AlPdNiLa (R3m) was studied in DFT (r2SCAN), where its convex hull distance ΔE_hull equals 81 meV per atom, its cohesive energy of the solid equals 4.75 eV/atom, its D(EF) equals 0.58 per eV per atom, its unrenormalised electronic heat capacity coefficient equals 5.48 mJ/(mol K²) and its theoretical density equals 6.96 g cm⁻³.
Y2Pt2Ga (C2/c) was studied in DFT (r2SCAN), where its convex hull distance ΔE_hull equals 66 meV per atom, its cohesive energy of the solid equals 5.68 eV/atom, its D(EF) equals 0.57 per eV per atom, its unrenormalised electronic heat capacity coefficient equals 6.70 mJ/(mol K²), its theoretical density equals 10.31 g cm⁻³ and its heat of formation with spin-orbit effects included equals -1.182 eV/atom.
Ga₂RhSc (Cmcm) was studied in DFT (r2SCAN), where its convex hull distance ΔE_hull equals 24 meV per atom, its cohesive energy of the solid equals 4.60 eV/atom, its D(EF) equals 0.58 per eV per atom, its unrenormalised electronic heat capacity coefficient equals 5.44 mJ/(mol K²) and its theoretical density equals 7.23 g cm⁻³.
La3PdAu3 (Imm2) was studied in DFT (r2SCAN), where its convex hull distance ΔE_hull equals 12 meV per atom, its cohesive energy of the solid equals 4.63 eV/atom, its D(EF) equals 0.73 per eV per atom, its unrenormalised electronic heat capacity coefficient equals 11.97 mJ/(mol K²), its theoretical density equals 10.08 g cm⁻³ and its heat of formation with spin-orbit effects included equals -0.906 eV/atom.
Sn₂AlPd₄Sr (R3̄m) was studied in DFT (r2SCAN), where its convex hull distance ΔE_hull equals 80 meV per atom, its cohesive energy of the solid equals 4.24 eV/atom, its D(EF) equals 0.41 per eV per atom, its unrenormalised electronic heat capacity coefficient equals 7.76 mJ/(mol K²), its theoretical density equals 8.04 g cm⁻³ and its heat of formation with spin-orbit effects included equals -0.691 eV/atom.
Within DFT (r2SCAN), InTiZr₂C (P4/mmm) is found to have a convex hull distance ΔE_hull of 23 meV per atom, a cohesive energy of the solid of 5.86 eV/atom, a D(EF) of 0.46 per eV per atom, an unrenormalised electronic heat capacity coefficient of 5.40 mJ/(mol K²) and a theoretical density of 6.64 g cm⁻³.
Within DFT (r2SCAN), Ga₃RuV₁₂ (Pmmm) is found to have a convex hull distance ΔE_hull of 32 meV per atom, a cohesive energy of the solid of 4.69 eV/atom, a D(EF) of 1.12 per eV per atom, an unrenormalised electronic heat capacity coefficient of 42.1 mJ/(mol K²) and a theoretical density of 7.14 g cm⁻³.
HfZr2Ru3 (P-3m1) was studied in DFT (r2SCAN), where its convex hull distance ΔE_hull equals 0.0 meV per atom, its cohesive energy of the solid equals 6.87 eV/atom, its D(EF) equals 0.19 per eV per atom, its unrenormalised electronic heat capacity coefficient equals 2.64 mJ/(mol K²), its theoretical density equals 10.72 g cm⁻³ and its heat of formation with spin-orbit effects included equals -0.770 eV/atom.
Ir₂Mg₃Sr₂ (C2/m) was studied in DFT (r2SCAN), where its convex hull distance ΔE_hull equals 31 meV per atom, its cohesive energy of the solid equals 3.58 eV/atom, its D(EF) equals 0.41 per eV per atom, its unrenormalised electronic heat capacity coefficient equals 6.79 mJ/(mol K²), its theoretical density equals 6.33 g cm⁻³ and its heat of formation with spin-orbit effects included equals -0.277 eV/atom.
Within DFT (r2SCAN), Ag2ZnAlS4 (I-4) is found to have a convex hull distance ΔE_hull of 76 meV per atom, a cohesive energy of the solid of 3.48 eV/atom, a D(EF) of 0.79 per eV per atom, an unrenormalised electronic heat capacity coefficient of 14.80 mJ/(mol K²) and a theoretical density of 4.28 g cm⁻³.
Zn₅PdLa₂ (Cmcm) was studied in DFT (r2SCAN), where its convex hull distance ΔE_hull equals 29 meV per atom, its cohesive energy of the solid equals 2.89 eV/atom, its D(EF) equals 0.58 per eV per atom, its unrenormalised electronic heat capacity coefficient equals 10.88 mJ/(mol K²) and its theoretical density equals 7.25 g cm⁻³.
Within DFT (r2SCAN), Zn₃Ni₂Zr₂ (C2/m) is found to have a convex hull distance ΔE_hull of 60 meV per atom, a cohesive energy of the solid of 3.94 eV/atom, a D(EF) of 0.50 per eV per atom, an unrenormalised electronic heat capacity coefficient of 8.26 mJ/(mol K²) and a theoretical density of 7.67 g cm⁻³.
Within DFT (r2SCAN), YZnAl4 (Cmcm) is found to have a convex hull distance ΔE_hull of 95 meV per atom, a cohesive energy of the solid of 3.58 eV/atom, a D(EF) of 0.37 per eV per atom, an unrenormalised electronic heat capacity coefficient of 5.28 mJ/(mol K²) and a theoretical density of 3.97 g cm⁻³.
Sn₂Ni₄MnCr (R3̄m) was studied in DFT (r2SCAN), where its convex hull distance ΔE_hull equals 47 meV per atom, its cohesive energy of the solid equals 4.14 eV/atom, its D(EF) equals 0.56 per eV per atom, its unrenormalised electronic heat capacity coefficient equals 10.56 mJ/(mol K²), its theoretical density equals 8.80 g cm⁻³ and its heat of formation with spin-orbit effects included equals -0.159 eV/atom.
Within r2SCAN+rVV10, Ba₃As (R3̄m) is found to have a convex hull distance ΔE_hull of 70 meV per atom, a cohesive energy of the solid of 3.22 eV/atom, a D(EF) of 0.19 per eV per atom, an unrenormalised electronic heat capacity coefficient of 1.76 mJ/(mol K²) and a theoretical density of 3.61 g cm⁻³.
SrCu5Ge2 (Immm) was studied in DFT (r2SCAN), where its convex hull distance ΔE_hull equals 109 meV per atom, its cohesive energy of the solid equals 3.77 eV/atom, its D(EF) equals 0.36 per eV per atom, its unrenormalised electronic heat capacity coefficient equals 6.88 mJ/(mol K²) and its theoretical density equals 7.08 g cm⁻³.
Zn₁₇ZrSc (R3m) was studied in DFT (r2SCAN), where its convex hull distance ΔE_hull equals 0.0 meV per atom, its cohesive energy of the solid equals 2.03 eV/atom, its D(EF) equals 0.20 per eV per atom, its unrenormalised electronic heat capacity coefficient equals 8.7 mJ/(mol K²) and its theoretical density equals 7.38 g cm⁻³.
Within DFT (r2SCAN), CoNiBi₂O₆ (P2₁/c) is found to have a convex hull distance ΔE_hull of 50 meV per atom, a cohesive energy of the solid of 4.30 eV/atom, a D(EF) of 0.38 per eV per atom, an unrenormalised electronic heat capacity coefficient of 8.9 mJ/(mol K²), a theoretical density of 9.37 g cm⁻³ and a heat of formation with spin-orbit effects included of -1.099 eV/atom.
MnYBa₂Te₅ (Cmc2₁) was studied in r2SCAN+rVV10, where its convex hull distance ΔE_hull equals 41 meV per atom, its cohesive energy of the solid equals 4.28 eV/atom, its D(EF) equals 0.33 per eV per atom, its unrenormalised electronic heat capacity coefficient equals 6.93 mJ/(mol K²), its theoretical density equals 5.57 g cm⁻³ and its heat of formation with spin-orbit effects included equals -1.521 eV/atom.
Within r2SCAN+rVV10, Ce₃Na₅Te₈ (R3̄m) is found to have a convex hull distance ΔE_hull of 41 meV per atom, a cohesive energy of the solid of 3.77 eV/atom, a D(EF) of 0.70 per eV per atom, an unrenormalised electronic heat capacity coefficient of 26.4 mJ/(mol K²), a theoretical density of 5.00 g cm⁻³ and a heat of formation with spin-orbit effects included of -1.350 eV/atom.
Within DFT (r2SCAN), Ga₂ZnRhCa (I4̄m2) is found to have a convex hull distance ΔE_hull of 75 meV per atom, a cohesive energy of the solid of 3.47 eV/atom, a D(EF) of 0.50 per eV per atom, an unrenormalised electronic heat capacity coefficient of 5.90 mJ/(mol K²) and a theoretical density of 6.33 g cm⁻³.
ZnMn₃La₂Ge₄ (P4̄m2) was studied in DFT (r2SCAN), where its convex hull distance ΔE_hull equals 0.0 meV per atom, its cohesive energy of the solid equals 4.08 eV/atom, its D(EF) equals 0.26 per eV per atom, its unrenormalised electronic heat capacity coefficient equals 6.2 mJ/(mol K²) and its theoretical density equals 6.73 g cm⁻³.
Sc2CrMn3 (C2) was studied in DFT (r2SCAN), where its convex hull distance ΔE_hull equals 18 meV per atom, its cohesive energy of the solid equals 3.62 eV/atom, its D(EF) equals 0.82 per eV per atom, its unrenormalised electronic heat capacity coefficient equals 11.58 mJ/(mol K²) and its theoretical density equals 4.83 g cm⁻³.
Within DFT (r2SCAN), Sc2TiAlO (P4/mmm) is found to have a convex hull distance ΔE_hull of 78 meV per atom, a cohesive energy of the solid of 5.30 eV/atom, a D(EF) of 0.29 per eV per atom, an unrenormalised electronic heat capacity coefficient of 3.40 mJ/(mol K²) and a theoretical density of 3.78 g cm⁻³.